Computed values

- CuSb (space group Cmcm, No. 63): DFT (r2SCAN) plasma frequency 6.21 eV, rms Fermi velocity 10.3 ×10⁵ m/s, resistivity times mean free path 14.1 ×10⁻¹⁶ Ω m², lowest plasma frequency 3.12 eV, highest plasma frequency 8.25 eV, resistivity times mean free path along best axis 8.39 ×10⁻¹⁶ Ω m²
- Y₁₁Mg₉Pd₄ (space group Cmmm, No. 65): DFT (r2SCAN) mean Bader charge (Y) 1.21 e, mean Bader charge (Pd) -2.75 e
- PrMnGe (space group P4/nmm): DFT (r2SCAN) states at the Fermi level 0.061 per eV per atom
- Rb₂Na₃ReO₆ (space group C2/m, No. 12), H at an interstitial site, at the defect's most favorable μ limit: r2SCAN with HSE06 band edges (remark: further charges may be stable) formation energy with Fermi level at valence band top (charge +1) -2.08 eV, formation energy with Fermi level at valence band top (charge 0) 0.06 eV
- C₁₄H₈Cu₂N₆O (space group C2/c, No. 15): r2SCAN+rVV10 nearest neighbours (C–H) 1.08 Å, nearest neighbours (C–N) 1.17 Å, nearest neighbours (C–O) 1.35 Å, nearest neighbours (Cu–C) 1.85 Å
- C₄H₈BNaO₄ (space group C2/c, No. 15): r2SCAN+rVV10 (remark: without LO-TO splitting) highest zone-center phonon frequency 3079 cm⁻¹
- CuMg₂IrO₆ (space group P1, No. 1): DFT (r2SCAN) mean electron effective mass 3.50 electron masses
- Fe(SO4)F (space group C2/c): r2SCAN+U (remark: without scattering by spins) lattice thermal conductivity along a at 300 K by the Boltzmann equation in r2SCAN+U 5.31 W/(m K), lattice thermal conductivity along b at 300 K by the Boltzmann equation in r2SCAN+U 1.98 W/(m K), lattice thermal conductivity along c at 300 K by the Boltzmann equation in r2SCAN+U 4.46 W/(m K), lattice thermal conductivity in its best direction at 300 K by the Boltzmann equation in r2SCAN+U 5.33 W/(m K), mean lattice thermal conductivity with one isotope of each element at 300 K by the Boltzmann equation in r2SCAN+U 3.87 W/(m K)
- amorphous O₀.₅₇₁₄Al₀.₂₈₅₇Mg₀.₁₄₂₉, N at an interstitial site, arithmetic mean over sites, Fermi level at EV, with respect to molecular N₂: hybrid DFT (HSE06) (remark: this method failed its lab check; a learned potential made the glass) formation energy (charge +1) 1.85 eV, formation energy (charge 0) 4.08 eV, formation energy (charge -1) 6.56 eV, formation energy (charge -2) 9.94 eV, formation energy (charge -3) 13.06 eV
- ordered ZnSe₀.₅S₀.₅ (space group P4̄m2, No. 115), native Se interstitial, at the defect's most favorable μ limit: r2SCAN with HSE06 band edges formation energy with Fermi level at valence band top (charge +2) 1.75 eV, formation energy with Fermi level at valence band top (charge -1) 5.72 eV
- Na₄RuH₆ (space group R3̄c, No. 167): DFT (r2SCAN) electrons per atom (filled shells, Ru 4d) 7.8, band centre from the valence band top (filled shells, Ru 4d) -0.89 eV, electrons per atom (filled shells, H 1s) 1.3, band centre from the valence band top (filled shells, H 1s) -3.05 eV
- SrPt2SnSb (space group P4/nmm): DFT (r2SCAN) formation energy -0.9 eV per atom
- Zn₅In (space group P4/mmm, No. 123): DFT (r2SCAN) calculated band gap 0.0 eV
- FeSnF₄ (space group C2/c, No. 15): r2SCAN+U distance to the next valence band of its spin 0.00 eV
- Na2UO2(BO3) (space group Cmcm): r2SCAN+U shear modulus 45.5 GPa, Young's modulus 114 GPa, Poisson ratio 0.25, density 5.42 g/cm³, hydrostatic bulk modulus 63.5 GPa, universal anisotropy index 1.8
- Sc₃TlC (space group Pm3̄m, No. 221): DFT (r2SCAN) plasma frequency 0.53 eV, rms Fermi velocity 2.07 ×10⁵ m/s, resistivity times mean free path 384 ×10⁻¹⁶ Ω m²
- Cs3RuCl6 (space group C2/m): r2SCAN+rVV10 energy above hull 52 meV/atom, cohesive energy 3.44 eV/atom, density 3.57 g/cm³
- Cs₃Rb₄NaCl₈ (space group R3̄m, No. 166): r2SCAN+rVV10 shifted to the HSE06 gap refractive index at long wavelengths 1.56, electronic permittivity 2.45, refractive index at 589 nm 1.58, birefringence at long wavelengths 0.000, birefringence at 589 nm 0.000, Abbe number 48
- C₃₀H₂₆I₂N₆Pd (space group P1̄, No. 2): r2SCAN+rVV10 energy above hull 247 meV/atom, cohesive energy 5.01 eV/atom, density 2.01 g/cm³, formation energy with spin-orbit coupling 0.036 eV/atom
- TiNbCu₃Al₃ (space group P4mm, No. 99): AM05 density of states within about 0.2 eV of the Fermi level 0.623 states/eV per atom
- CuGe₁₃Si₁₇P (space group Pm, No. 6): DFT (r2SCAN) mean Bader charge (Cu) -0.05 e, mean Bader charge (Ge) -0.18 e, mean Bader charge (Si) 0.20 e, mean Bader charge (P) -0.98 e
- BaAg3Ga2 (space group Cmcm): DFT (r2SCAN) electrons per atom (filled shells, Ba 5p) 6.0, band centre from the Fermi level (filled shells, Ba 5p) -14.20 eV, electrons per atom (filled shells, Ag 4d) 9.8, band centre from the Fermi level (filled shells, Ag 4d) -5.24 eV, electrons per atom (filled shells, Ga 4s) 1.3, band centre from the Fermi level (filled shells, Ga 4s) -6.64 eV
- La2MgPt2Zn3 (space group Cm): DFT (r2SCAN) interband ε2 (0.5 eV) 67, interband ε2 (0.75 eV) 39, interband ε2 (1 eV) 29, interband ε2 (1.25 eV) 22, interband ε2 (1.5 eV) 20, interband ε2 (2 eV) 21
- pyrochlore Eu₂Pt₂O₇: DFT (r2SCAN) formation energy -1.9 eV per atom